1. Si in place of Ga at the interface of Pt(311) on GaN(10-10), 2.02×10¹⁴ per cm²: HSE06 (remark: a lone dopant may differ; an idealized interface; the same calculation in r2SCAN failed its lab check on Si and Ge) electron Schottky barrier height shift, doped minus undoped -0.68 eV
2. SnSiS2Se2 (space group C2/m): rev-vdW-DF2 average volume per atom 23 Å3/atom
3. PbBiO(PO4) (space group P-1): r²SCAN mean Bader effective charge Q_B of Pb 1.51 e, mean Bader effective charge Q_B of Bi 1.99 e, mean Bader effective charge Q_B of P 3.86 e, mean Bader effective charge Q_B of O -1.47 e
4. Na2AuTeI6 (space group P1): r2SCAN+rVV10 convex hull distance ΔE_hull 98 meV atom⁻¹, cohesive energy (E_coh) 2.29 eV per atom, D_calc 4.93 g/cm^3, energy of formation including the spin-orbit interaction -0.542 eV per atom
5. Y2Sc2O (space group P4/mmm): r²SCAN plasma energy 3.34 eV, v_F,rms 3.01 ×10⁵ m/s, λ × ρ_0 13.7 ×10⁻¹⁶ Ω m², lowest Drude plasma frequency 3.17 eV, largest principal plasma frequency 3.66 eV, electrical resistivity times electron mean free path (ρ·λ) for transport along the best axis 11.6 ×10⁻¹⁶ Ω m²
6. Rb4Cu2BiSb (space group Amm2): HSE06 calculated minimum vertical gap between the valence and conduction bands 1.57 eV, calculated E_g^SOC 1.23 eV, calculated direct band gap with SOC 1.46 eV
7. K2MoO2S2 (space group C2/c): r2SCAN and r2SCAN+rVV10 electronic contribution to the dielectric constant 3.50, ε_ion 2.71, refractive index (RI) 1.87, birefringence Δn 0.332, reflectance in the transparent region below the gap 0.092, α_e 17.0 Å³ per formula unit
8. Sn2TeSe3 (space group Pm), evaluated at temperature T = 600 K: r2SCAN+rVV10 lattice thermal conductivity along the a axis 0.50 W m-1 K-1, κ_L along b 2.8 W m-1 K-1, lattice part of the thermal conductivity along c 2.9 W m-1 K-1